We ran r²SCAN+rVV10 on Ta₈WOsSb₂ (Pmm2, no. 25) and found that its unit cell volume is 421.0 Å³ and its number of formula units Z is 2. We ran vdW-DF-cx on Sn2Ge (Fm-3m) and found that its unit cell volume is 337.5 Å³, its number of atoms in the cell is 12 and its volume per atom is 28.13 Å³. When GaB₅N₄P₂ (Amm2, no. 38) is calculated with MACE-MPA-0+D3(BJ) (machine-learned potential) (remark: doubtful: it relaxed to a cell whose proportions differ from the given one's by over 8%), the unit cell volume is 288.6 Å³ and the number of atoms in the cell is 24. We ran r²SCAN on MnHgSeTe (P3m1, no. 156) (remark: not the ground state) and found that its unit cell volume is 244.4 Å³ and its number of atoms in the cell is 8. When matlockite-type BaClF (P4/nmm, no. 129) is calculated with MS2, the unit cell volume (6 atoms) is 139.7 Å³. We ran Stillinger-Weber (force field) on Cd₄Hg₂S₃Te₃ (Cm, no. 8) and found that its unit cell volume (24 atoms) is 698.3 Å³. When TaCo (Pm3̄m, no. 221) is calculated with r²SCAN, the unit cell volume (Z = 1) is 28.96 Å³. When InGaSb2 (P4/mmm) is calculated with SevenNet-0 (machine-learned potential), the unit cell volume is 103.9 Å³, the number of formula units Z is 1 and the volume per atom is 25.98 Å³. We ran r²SCAN on Ti4MoC3N2 (R-3m) and found that its unit cell volume (hexagonal axes, Z = 3) is 297.0 Å³. We ran r²SCAN on Mo2AsP (P-6m2) and found that its unit cell volume is 61.02 Å³ and its number of formula units Z is 1. We ran r²SCAN+rVV10 on wolframite InTaO₄ and found that its unit cell volume is 144.1 Å³ and its number of formula units Z is 2. We ran PBEsol on KBrCl₆ (C2/m, no. 12) and found that its unit cell volume (16 atoms) is 480.3 Å³. We ran SCAN on cubic elpasolite Cs₂KMnF₆ and found that its unit cell volume (Z = 4) is 727.2 Å³. When Mg₄CdSe₅ (R3m, no. 160) is calculated with LDA, the unit cell volume (hexagonal axes) is 787.6 Å³ and the number of atoms in the cell is 30. When SrO2 (I4/mmm) is calculated with PET-OMat-S (machine-learned potential), the unit cell volume is 87.18 Å³ and the number of atoms in the cell is 6. When Sr₁₆ThHf₁₅O₄₈ (P1̄, no. 2) is calculated with r²SCAN0, the unit cell volume (80 atoms) is 1096 Å³. When Y3Cu (P4/mmm) is calculated with r²SCAN, the unit cell volume is 108.9 Å³ and the number of formula units Z is 1. When ScRhSnAl₄ (P4/mmm, no. 123) is calculated with r²SCAN, the unit cell volume (7 atoms) is 124.9 Å³. We ran r²SCAN+rVV10 on Sb₅Se₅S₂ (C2/m, no. 12) and found that its unit cell volume (Z = 2) is 648.5 Å³. When BiGaO₂ (P2₁, no. 4) is calculated with r²SCAN+rVV10, the unit cell volume is 735.4 Å³ and the number of atoms in the cell is 48. We ran HSE06 on Ti₂MoAl (P4/mmm, no. 123) and found that its unit cell volume is 63.89 Å³ and its number of formula units Z is 1. When NaLiTe (Pnma, no. 62) is calculated with GAM, the unit cell volume (Z = 4) is 318.6 Å³. We ran r²SCAN on PdPb2 (I4/mcm) and found that its unit cell volume is 283.6 Å³ and its number of formula units Z is 4. When AlIn₂Se₂S₂ (C2/m, no. 12) is calculated with MACE-MPA-0 (machine-learned potential), the unit cell volume is 320.0 Å³, the number of formula units Z is 2 and the volume per atom is 22.86 Å³.